First-principles data

r2SCAN+D3(BJ) run on Hf2ZrNbS8 in P3m1, No. 156 finished: unit cell volume = 258.7 Å³, number of formula units Z = 1
r2SCAN run on GdReO4Cl2 in C2/m finished: unit cell volume (Z = 4) = 756.2 Å³, volume per atom = 23.63 Å³
r2SCAN run on Fe4Ni in R-3m finished: unit cell volume (hexagonal axes, Z = 3) = 176.8 Å³, volume per atom = 11.79 Å³
r2SCAN run on Sc4GeS3 in I4/mmm, No. 139 finished: unit cell volume (16 atoms) = 296.6 Å³